Ag1 Cl7 In2 (R3̄m, #166) by r²SCAN → unit cell volume (hexagonal axes) 720.1 Å³, number of atoms in the cell 30
Pb3ZrTi2O9 (Pmm2) by r2SCAN+rVV10 → unit cell volume (Z = 1) 200.0 Å³, volume per atom 13.34 Å³
CaSnSe2 (P4/mmm) by r2SCAN+rVV10 → unit cell volume 105.6 Å³, number of atoms in the cell 4
Cl6 Cs2 Na1 Y1 (Fm3̄m, #225) by PBE → unit cell volume (Z = 4) 1296 Å³
Ca2 Ga1 Sn1 (Amm2, #38) by PET-OMat-S (machine-learned potential) → unit cell volume (8 atoms) 230.1 Å³
Ca7 Cu8 O16 Zn1 (Pmm2, #25) by HSE06 → unit cell volume 388.2 Å³, number of formula units Z 1
Te7 Y5 (C2/m, #12) by r²SCAN → unit cell volume 817.7 Å³, number of atoms in the cell 24, volume per atom 34.07 Å³
Al3 Si1 Sr1 (P4/mmm, #123) by r²SCAN → unit cell volume (Z = 2) 212.1 Å³, volume per atom 21.21 Å³
Na2NiBeGa4As3 (R3m) by PBEsol → unit cell volume (hexagonal axes, Z = 3) 623.0 Å³
Ag1 Ca2 Sn1 (Fm3̄m, #225) by PBEsol → unit cell volume (Z = 4) 410.1 Å³
BaMgHg2O4 (I4/mcm) by r2SCAN+rVV10 → unit cell volume 575.7 Å³, number of atoms in the cell 32, volume per atom 17.99 Å³
Ba2 Cl5 (Ibam, #72) by PET-MAD-S 1.6 (machine-learned potential) → unit cell volume (28 atoms) 792.7 Å³, volume per atom 28.31 Å³